First-principles data

[r2SCAN] Na3Li4Ca4Bi5 (I-4), temperature: 300, doping: 20: calculated band gap with spin-orbit coupling, negative for an overlap = 1.18 eV
[r2SCAN] K-Li-Cd-Bi compound KLiCd2Bi2 (P-3m1, No. 164), temperature: 300, doping: 20: calculated band gap with spin-orbit coupling, negative for an overlap = 0.02 eV